DFT results

Formula  Space group  Functional  Result
PbGe2Si2  R3m, No. 160  r2SCAN meta-GGA  cell volume V (hexagonal axes, Z = 6) 745.6 Å³
intermetallic Hf2MnCo  P4/mmm, No. 123  DFT (PBEsol)  cell volume V 59.76 Å³; number of atoms in the cell 4; volume per atom 14.94 Å³
intermetallic Sc2ZrNbAg4  Pmm2, No. 25  DFT (PBEsol)  cell volume V 147.3 Å³; number of atoms in the cell 8
thallium bismuth gallium telluride (Tl2BiGaTe4)  I-42m, No. 121  r²SCAN+rVV10  cell volume V (Z = 2) 525.8 Å³
AlIn2GaP4  Pm  PET-MAD-S 1.6 (machine-learned potential)  cell volume V 183.3 Å³; number of atoms in the cell 8; volume per atom 22.91 Å³
Hf2WCrN2  P4mm  r2SCAN meta-GGA  cell volume V (Z = 1) 74.91 Å³
Pu3SeBr7  P3m1, No. 156  r²SCAN+rVV10  cell volume V (11 atoms) 391.4 Å³; volume per atom 35.58 Å³
cubic pyrochlore silver antimonate  -  r²SCAN+D4  cell volume V (80 atoms) 1079 Å³
Sr5CdO6  C2/m  DFT (PBEsol)  cell volume V 386.1 Å³; number of atoms in the cell 24
Co4AgNiAl2  Cmmm  EAM (force field)  cell volume V (Z = 2) 213.9 Å³
intermetallic KRb3Mg4Bi4  I4mm, No. 107  PET-MAD-S 1.6 (machine-learned potential)  cell volume V 844.5 Å³; number of atoms in the cell 24
HgZnSe2  P3m1  Stillinger-Weber (force field)  cell volume V 101.1 Å³; number of formula units Z 1; volume per atom 25.27 Å³
magnesium tantalum sulfide (MgTa2S4)  Pnnm, No. 58  PET-MAD-S 1.6+D3(BJ) (machine-learned potential)  cell volume V 247.9 Å³; number of atoms in the cell 14
gallium arsenide  -  SCAN  cell volume V (8 atoms) 181.4 Å³
LaNiC2  Amm2  DFT (PBE)  cell volume V (8 atoms) 112.1 Å³; volume per atom 14.01 Å³
RbKZnTe  F-43m  SevenNet-0 (machine-learned potential)  cell volume V 607.5 Å³; number of formula units Z 4